Calculated properties

According to Boltzmann equation in PET-MAD, on a structure that the potential relaxed and DFT didn't, AgTaS3 (#63) (temperature: 300) has a wave-like tunneling fraction of κ_L at 300 K from the Boltzmann transport equation with a machine learning potential of 2.72 %, a four-phonon scattering rate normalized to the total rate for heat-carrying phonons at 300 K (BTE with MLP force constants) of 17.1 %, a phonon MFP at 50% of cumulative κ_L at 300 K from the Boltzmann transport equation with an MLIP of 17.8 nm, a lattice thermal conductivity along the a axis at 300 K from the Boltzmann transport equation with a machine learning interatomic potential of 7.38 W/(m K), a κ_L along b at 300 K (BTE, MLIP) of 1.72 W/(m K) and a phonon thermal conductivity along the c axis at 300 K from the BTE with an ML potential of 7.94 W/(m K). At the r2SCAN meta-GGA level, heazlewoodite-type trinickel diselenide (remark: metallic, and in good metals electrons carry most of the heat) shows an electronic contribution to the thermal conductivity at 300 K (Wiedemann–Franz law) of 44 W/(m K), a K/μ of 2.18, a longitudinal acoustic velocity of 5.03 km/s, a shear-wave speed c_s of 2.68 km/s, an average sound speed v_avg of 3.00 km/s, a Debye temperature (Θ_D) of 363 K and a lower limit of lattice thermal conductivity of 0.96 W/(m K). According to r2SCAN meta-GGA, MgRuSi4 (#140) has an average interband dielectric loss factor ε″ over the 800–2500 nm band of 15. At the HSE06 hybrid DFT level, the Pd 3d5/2 level in orthorhombic PdSn shows a binding energy relative to the Fermi level of 334.62 eV. At the HSE06+SOC level, Cu2ZnGeTe4 (I-42m) shows a conduction-band effective mass along the lightest axis of 0.23 mₑ, a largest principal electron effective mass of 0.25 mₑ, an electron DOS mass m_de of 0.34 mₑ, a N_c at 300 K of 5.1e+18 cm^-3, a hole effective mass m_p* of 0.37 mₑ and an effective mass of holes m_h along the lowest-mass direction of 0.35 mₑ. At the r2SCAN meta-GGA level, spinel CuFeCr4S8 shows a net magnetic moment μ of 0.50 μB per atom. When Fe0.5Cu0.5Cr2S4 (alloy, cation-ordered spinel, F-43m) is measured, the saturation moment per atom is 0.247 μB (298 K, room temperature, not low-temperature saturation, vibrating sample magnetometer). At the revTPSS level, Li2TaNbO6 (#38) ((001)-plane biaxial strain: +0.5%) shows an atomic volume of 14.4 Å³ per atom. At the r2SCAN meta-GGA level, Fe2Rh4InGa (#123) (remark: doubtful: it includes the strain energy of another functional's geometry) shows a ΔE_f of -0.46 eV atom⁻¹. According to r²SCAN+rVV10 shifted to the HSE06 gap, Ba2SnSbAs (#11) has a zero-frequency electronic refractive index of 3.18, an ε_∞ of 10.1, a refractive index n (λ = 589 nm) of 3.84, a birefringence Δn at long wavelengths of 0.518, an optical anisotropy Δn (589 nm) of 0.371 and a direct-transition absorption onset at α = 1 × 10⁴ cm⁻¹ of 1.32 eV. At the DFT (PBEsol) level, a neutral Ga vacancy in YGaAl2 (P4/mmm) (32-atom cell, from the pure elements) shows an energy of formation of 1.72 eV. At the r2SCAN meta-GGA level, Ag4Zn5Sn (#71) shows a bare Drude plasma energy of 7.16 eV, a smallest principal Drude plasma energy ħω_p of 7.10 eV, a ħω of the lowest plasmon of 10.75 eV, a plasmonic figure of merit −ε′/ε″ at 633 nm of 1.4, an opaque-surface solar absorptance α_sol of 23 % and a visible light transmittance of a 10 nm film of 31 %. At the r2SCAN meta-GGA level, Sc3SnN (#65) shows a real part of the dielectric function at 633 nm of 6.1 and an imaginary permittivity ε″ at 633 nm of 15. According to r2SCAN meta-GGA, the neutral O vacancy in Ca2BiScO6 (#14) (4e (0.36, 0.2, 0.06), O-rich environment) has a formation energy without structural relaxation of 4.25 eV and a total magnetic moment change ΔM of 0.0 μ_B. At the HSE06 hybrid DFT level, In on the Hf site neighboring Sr on the Hf site in m-hafnium oxide (remark: the host may rearrange around In_Hf–Sr_Hf(0); the host may rearrange around Sr_Hf(0)) shows an E_bind for neutral defects (energy cost of separating the pair) of 0.80 eV. At the r²SCAN+rVV10 level, the (100) face of PbSnS3 (#62) (terminated by Pb over S) shows a directionally averaged tensile surface stress of 0.4 N/m. At the r²SCAN+rVV10 level, Cs2PtCl4F2 (#139) shows a ΔE_f of -1.84 eV atom⁻¹. According to r2SCAN meta-GGA, Nb5In (#65) has a perceptual lightness L* of 82, an a* value of 2, a b* coordinate in CIELAB colour space of 7 and a C* value in CIELAB color space of 7. At the r²SCAN+rVV10 with HSE06 band edges level, the cubic ZnSe(110)/γ-Bi2MoO6(100) heterojunction shows an E_v(film) - E_v(substrate) of 2.36 eV and an E_c(film) - E_c(substrate) of 1.66 eV. According to r2SCAN meta-GGA, FeCo5Zn2B2 (P4/mbm) has a ΔE_f of -0.04 eV atom⁻¹. At the r2SCAN meta-GGA level, ScNiAs2 (#129) shows a resistivity–mean free path product along the worst axis of 20.7 ×10⁻¹⁶ Ω m². According to HSE06 hybrid DFT, hydrazine bisborane (#7) has a calculated electronic band gap of 7.50 eV. According to r2SCAN meta-GGA, potassium carbonate (#14) has an E_hull of 0.0 meV/atom, a cohesive energy of the solid of 4.89 eV atom⁻¹ and a ρ of 2.47 g/cm^3. When it is measured, the density is 2.428 g/cm³ (monoclinic, 292 K). At the r2SCAN meta-GGA level, silver diphosphide (#14) shows a net magnetic moment μ of 0.00 μB per atom. According to r2SCAN meta-GGA, CaNdNi6 (#160) has a ΔE_f of -0.20 eV atom⁻¹. According to r2SCAN meta-GGA, the (110) face of BaIrIn2 (#63) (12.3-Å-thick slab) has a mean nearest-neighbour distance of 2.826 angstrom, a film thickness (nucleus to nucleus) of 11.02 angstrom and a min. internuclear distance of 2.654 angstrom. According to r²SCAN+rVV10, HgPd3Te4 (#164) has an atomic volume of 23.9 Å³ per atom. At the r²SCAN+U level, Sr2CrO4Cl (#57) shows an average on-site force constant of Sr of 107 N/m, an average on-site force constant of Cr of 743 N/m, an average on-site force constant of Cl of 46 N/m and an average on-site force constant of O of 225 N/m. At the r2SCAN meta-GGA level, FrBePO4 (#62) shows an average net Bader charge per Fr atom of 0.91 e, an average net Bader charge per Be atom of 1.78 e, an average net Bader charge per P atom of 3.91 e and an average net Bader charge per O atom of -1.65 e. At the r2SCAN meta-GGA level, Sr3PdIn3Ge2 (#189) shows a V_zz(Sr) of -1.39 ×10²¹ V/m², a η of the EFG at Sr of 0.81, a Sr quadrupolar coupling magnitude of 10.2 MHz, a position of the highest-frequency peak in the strontium NQR spectrum of 1.61 MHz, a V_zz(In) of -9.83 ×10²¹ V/m² and a η of the EFG at In of 0.17. At the HSEsol level, Ti2CoSi (F-43m) (remark: doubtful) shows a largest single-site spin moment (m_max) of 1.706 μ_B. At the r2SCAN meta-GGA level, Ca2Pt4Ge3Bi (#115) shows a ρ of 10.5 g/cm^3. According to r²SCAN+U, Tb2CuGe4O12 (#2) (remark: 4f levels left out) has an E_hull of 20 meV/atom, a ρ of 5.68 g/cm^3 and a total magnetic moment without the 4f contribution of 1 μB per formula unit.